r²SCAN gives Cu5Zn3 [P4/mmm] a plasma frequency of 8.87 eV, a rms Fermi velocity of 12.0 ×10⁵ m/s, a resistivity times mean free path of 7.64 ×10⁻¹⁶ Ω m², a lowest plasma frequency of 8.13 eV, a highest plasma frequency of 9.22 eV and a resistivity times mean free path along best axis of 7.09 ×10⁻¹⁶ Ω m². r2SCAN with HSE06 band edges predicts that interstitial Cu in rutile ZnF2 [P42/mnm] has an emission width at 300 K (electron capture at charge +2) of 0.81 eV. r²SCAN gives Ag3Zn2In [Pmmn] a states at the Fermi level per eV per atom of its element (Ag 4d) of 0.036, a states at the Fermi level per eV per atom of its element (Zn 3d) of 0.006, a states at the Fermi level per eV per atom of its element (In 5s) of 0.080 and a states at the Fermi level per eV per atom of its element (In 5p) of 0.39. r2SCAN+U gives CuCrF5 [C2/m] a largest spin moment within a sphere of 2.39 μB. r²SCAN gives Ag2MnTi2S6 [P-31m] a gap slope with pressure of -57.2 meV/GPa, a computed gap slope with log volume of 3.49 eV, a computed least direct gap slope with log volume of 2.61 eV, a log moment slope with log volume of 0.18 and a hydrostatic bulk modulus of 60.9 GPa. r2SCAN+rVV10 predicts that Ni3PdSb3 [P21/m] has a volume of 17.0 Å³ per atom. GGA-PBEsol gives TcAl2 [P6_222] a phonon-limited resistivity at 300 K of 50.1 μΩ cm. r²SCAN gives Sr4MgAg [P21/m] an energy above hull of 70 meV/atom, a cohesive energy of 2.02 eV/atom and a density of 3.23 g/cm³. r²SCAN gives Cu2ZnSiSeS3 [Pc] a formation energy of -0.62 eV per atom. r2SCAN + spin-orbit coupling gives electrons in C10H6CaN4O4 [I41/amd] a Seebeck coefficient at 900 K (doping 1e+18 per cm³) of -788 μV/K, a Seebeck coefficient at 900 K (doping 1e+19 per cm³) of -590 μV/K, a Seebeck coefficient at 900 K (doping 1e+20 per cm³) of -391 μV/K and a Seebeck coefficient at 900 K (doping 1e+21 per cm³) of -193 μV/K. HSE12s gives Ba2CuN2(100) surface [I4/mmm] (4.0-Å-thick slab) (remark: doubtful: it includes the strain energy of another functional's geometry) a surface energy of 0.52 J/m². r²SCAN predicts that S migration by the interstitial mechanism in Y2O3 (bixbyite, charge -2) (remark: In r2SCAN a form with the displaced host atom further from the guest, or the host further rearranged, lies up to 1.1 eV below the lowest compact form; this method missed its lab check) has a migration barrier (in all three dimensions) of 1.69 eV. r²SCAN gives LiZrIrSi [F-43m] an electron effective mass of 0.44 electron masses. GGA-PBEsol predicts that Al4MnPd5 [P4/mmm] (remark: not the ground state) has a lowest optical phonon at the zone centre (negative if imaginary) of 64.87 cm⁻¹. r2SCAN + spin-orbit coupling predicts that mobile electrons in BaBiSe2F [P4/nmm] (remark: The undoped crystal's own electrons and holes change the coefficient by 10 μV/K or more up to 10¹⁹ per cm³ at 600 K and up to 10¹⁹ at 900 K, and the second set's often at heavier doping and lower temperature too. Those values hang on the gap, and on giving electrons and holes the same relaxation time. r2SCAN usually makes a gap too narrow. HSE06 gives these bands a gap of 0.54 eV) has a highest power factor over relaxation time (with a coefficient of at least 100 microvolt per K, 900 K) of 38 ×10¹⁰ W/(m K² s). r²SCAN gives ordered MgIn1.75Al0.25 [P-3m1] a volume of 23.5 Å³ per atom.